Simulation summary

tetragonal HgAl2GeSb4 (space group I-42m), temperature: 300, grain: 50
functional: Boltzmann equation in PET-MAD, on a structure that the potential relaxed and DFT didn't
share of the lattice thermal conductivity that is tunnelling between modes at 300 K by the Boltzmann equation in a learned potential: 1.25 %
share of the heat-carrying phonons' scattering that is by four-phonon collisions at 300 K by the Boltzmann equation in a learned potential: 17.8 %
free path beyond which half of the heat is carried at 300 K by the Boltzmann equation in a learned potential: 133.4 nm
lattice thermal conductivity along a at 300 K by the Boltzmann equation in a learned potential: 5.26 W/(m K)
lattice thermal conductivity along b at 300 K by the Boltzmann equation in a learned potential: 5.26 W/(m K)
lattice thermal conductivity along c at 300 K by the Boltzmann equation in a learned potential: 4.46 W/(m K)

CdIn2PbP4 (space group I-42m), temperature: 300
functional: Boltzmann equation in PET-MAD, on a structure that the potential relaxed and DFT didn't
share of the lattice thermal conductivity that is tunnelling between modes at 300 K by the Boltzmann equation in a learned potential: 0.24 %
share of the heat-carrying phonons' scattering that is by four-phonon collisions at 300 K by the Boltzmann equation in a learned potential: 21.3 %
free path beyond which half of the heat is carried at 300 K by the Boltzmann equation in a learned potential: 330.2 nm
lattice thermal conductivity along a at 300 K by the Boltzmann equation in a learned potential: 22.38 W/(m K)
lattice thermal conductivity along b at 300 K by the Boltzmann equation in a learned potential: 22.38 W/(m K)
lattice thermal conductivity along c at 300 K by the Boltzmann equation in a learned potential: 21.67 W/(m K)

tetragonal Mg3NiO4 (space group P4/mmm), temperature: 300, grain: 20
functional: Boltzmann equation in PET-OMat, on a structure that the potential relaxed and DFT didn't
share of the lattice thermal conductivity that is tunnelling between modes at 300 K by the Boltzmann equation in a learned potential: 2.14 %
share of the heat-carrying phonons' scattering that is by four-phonon collisions at 300 K by the Boltzmann equation in a learned potential: 6.7 %
free path beyond which half of the heat is carried at 300 K by the Boltzmann equation in a learned potential: 79.5 nm
lattice thermal conductivity along a at 300 K by the Boltzmann equation in a learned potential: 26.00 W/(m K)
lattice thermal conductivity along b at 300 K by the Boltzmann equation in a learned potential: 26.00 W/(m K)
lattice thermal conductivity along c at 300 K by the Boltzmann equation in a learned potential: 22.64 W/(m K)

langasite-type La3Ga5HfO14, temperature: 300
functional: Boltzmann equation in PET-MAD, on a structure that the potential relaxed and DFT didn't
share of the lattice thermal conductivity that is tunnelling between modes at 300 K by the Boltzmann equation in a learned potential: 34.94 %
share of the heat-carrying phonons' scattering that is by four-phonon collisions at 300 K by the Boltzmann equation in a learned potential: 12.2 %
free path beyond which half of the heat is carried at 300 K by the Boltzmann equation in a learned potential: 7.3 nm
lattice thermal conductivity along a at 300 K by the Boltzmann equation in a learned potential: 1.24 W/(m K)
lattice thermal conductivity along b at 300 K by the Boltzmann equation in a learned potential: 1.24 W/(m K)
lattice thermal conductivity along c at 300 K by the Boltzmann equation in a learned potential: 1.65 W/(m K)